[r2SCAN+U] Ba3Ni2F14 (C2/m): cell volume (38 atoms) = 546.8 Å³
[DFT (PBEsol)] hcp yttrium (P6₃/mmc): unit cell volume (2 atoms) = 62.64 Å³
[DFT (PBEsol)] C54 TiGe2 (Fddd): cell volume V (Z = 8) = 372.0 Å³, volume per atom = 15.50 Å³
[PET-OMat-S (machine-learned potential)] Sn₃Fe₆Si₂Ge (P-6m2): unit cell volume = 188.2 Å³, number of atoms in the cell = 12
[MACE-MPA-0 (machine-learned potential)] Pd₂Rb₃KH₄ (Amm2): conventional cell volume = 467.3 Å³, number of formula units Z = 2
[DFT (PBEsol)] MgCu₂SiS₄ (Pc): cell volume V = 292.9 Å³, number of atoms in the cell = 16, volume per atom = 18.30 Å³
[WC] Hf₂OS (P6₃/mmc): unit cell volume = 111.8 Å³, number of formula units Z = 2
[OFR2] Ru₂ZrSc (P4/mmm): volume of the unit cell (Z = 1) = 66.36 Å³
[HSE06 hybrid DFT] LaScAs (P4/nmm): unit cell volume = 149.8 Å³, number of formula units Z = 2
[DFT-LDA] BaSrSn (F-43m): cell volume (12 atoms) = 515.4 Å³
[r2SCAN meta-GGA] SnCa₂Te₃ (Immm): unit cell volume (Z = 2) = 392.9 Å³
[r2SCAN meta-GGA] GdCl3 (P63/m): volume of the conventional unit cell (8 atoms) = 196.4 Å³
[r2SCAN meta-GGA] KC2N3 (Amm2): cell volume V (12 atoms) = 259.4 Å³
[SevenNet-0 (machine-learned potential)] In₄AgCu₃Te₈ (Cm): volume of the conventional unit cell = 1029 Å³, number of formula units Z = 2, volume per atom = 32.17 Å³
[WC] Zn₂HgMgS₄ (I-42m): unit cell volume = 343.4 Å³, number of atoms in the cell = 16
[r2SCAN meta-GGA] Al₅NAs₂Sb₂ (Cm): unit-cell volume = 460.9 Å³, number of formula units Z = 2
[r2SCAN meta-GGA] Al₅P₂AsBi₂ (I-4m2): unit cell volume = 503.0 Å³, number of atoms in the cell = 20
[HSE06 hybrid DFT] ordered Mg₀.₅Cd₀.₅Ag (P4/mmm): unit cell volume (4 atoms) = 75.16 Å³
[r2SCAN meta-GGA] Nb₄Ta₃ZrN₈ (P3m1): cell volume V = 172.2 Å³, number of atoms in the cell = 16
[r2SCAN+rVV10] OsSc₆Te₂ (P-62m): unit-cell volume (9 atoms) = 197.5 Å³
[r2SCAN meta-GGA] NbTi₃Sc₄BiO₁₆ (P-1): unit-cell volume (50 atoms) = 637.0 Å³, volume per atom = 12.74 Å³
[DFT (PBEsol)] europium(II) telluride (Fm-3m): unit-cell volume (8 atoms) = 258.8 Å³
[rigid-ion Morse (force field)] ordered Zr₀.₅Ti₀.₅O₂ (Pmmm): conventional cell volume = 141.0 Å³, number of atoms in the cell = 12, volume per atom = 11.75 Å³
[r2SCAN+U] CrMgP₂O₇ (P2): volume of the conventional unit cell (11 atoms) = 147.2 Å³
[DFT (PBEsol)] Fe₄UC₄ (I4/m): unit cell volume = 175.6 Å³, number of formula units Z = 2, volume per atom = 9.758 Å³
[r2SCAN meta-GGA] BiHgSr (P6₃mc): volume of the unit cell (Z = 2) = 200.0 Å³, volume per atom = 33.33 Å³
[HISS+SOC] InAu₂Ag (Cmc2₁): conventional cell volume = 295.8 Å³, number of atoms in the cell = 16
[DFT (PBEsol)] epsilon-tungsten semicarbide: volume of the unit cell (9 atoms) = 111.3 Å³
[MACE-MPA-0 (machine-learned potential)] ordered In₀.₅Al₁.₅O₃ (R3): unit cell volume (hexagonal axes, 30 atoms) = 291.0 Å³
[DFT (PBEsol)] RbAuTe (P63/mmc): cell volume (6 atoms) = 197.6 Å³
[r2SCAN meta-GGA] InRh₂U (I4/mmm): volume of the unit cell = 148.6 Å³, number of atoms in the cell = 8
[PBE+D3(BJ)] matlockite-type BaFI: unit cell volume = 172.8 Å³, number of formula units Z = 2, volume per atom = 28.81 Å³